* CuAu-ordered InGaP2 in P-4m2: DFT-PBE cell volume (4 atoms) 94.67 Å³, volume per atom 23.67 Å³
* NaSrBr$_3$ in #148: DFT-r2SCAN cell volume (hexagonal axes, 30 atoms) 1024 Å³
* CaZnVO$_4$ in #74: DFT-r2SCAN cell volume (Z = 4) 341.2 Å³
* Li2ZnFe2(AsO3)2(OH)2 in C2/m: r2SCAN+U cell volume (34 atoms) 409.7 Å³
* trigonal Te in P3221: DFT (LDA) cell volume 96.34 Å³, number of atoms in the cell 3
* CaHgGe in P63mc: PET-MAD-S 1.6 (machine-learned potential) cell volume 139.9 Å³, number of formula units Z 2, volume per atom 23.32 Å³
* CsIrTe$_2$ in #166: SevenNet-l3i5 (machine-learned potential) cell volume (hexagonal axes, Z = 3) 372.9 Å³
* GdCuF$_6$ in #166: DFT-PBEsol cell volume (hexagonal axes) 267.1 Å³, number of formula units Z 3
* BaB6 in Pm-3m: MACE-MPA-0 (machine-learned potential) cell volume 76.80 Å³, number of formula units Z 1
* Bi$_4$ZnCdS$_8$ in #82: PET-OMAD-S (machine-learned potential) cell volume 717.1 Å³, number of formula units Z 2
* Ta$_3$Hg in #223: DFT-PBEsol cell volume 143.3 Å³, number of atoms in the cell 8
* HfGe2Si3N8 in C2: MACE-MPA-0 (machine-learned potential) cell volume 314.0 Å³, number of formula units Z 2, volume per atom 11.21 Å³
* Sr4Al5La in P4/mmm: DFT-HSE06 cell volume 300.5 Å³, number of formula units Z 1
* SrAu2Zn3 in P6/mmm: DFT-r2SCAN cell volume 116.6 Å³, number of atoms in the cell 6
* AgZnAlO$_3$ in #8: DFT-r2SCAN cell volume (36 atoms) 413.6 Å³
* NbZn$_2$Ga in #131: DFT-r2SCAN cell volume 119.7 Å³, number of atoms in the cell 8